{"compound": "Cu3Au6Zn2", "space_group": "P-1, #2", "method": "r²SCAN", "main component V_zz of the EFG tensor at Zn [×10²¹ V/m²]": 1.53, "EFG asymmetry parameter η at the Zn site": 0.23, "absolute value of eQV_zz/h at the zinc nucleus [MHz]": 4.51, "Zn NQR frequency ν_NQR (highest line) [MHz]": 1.34}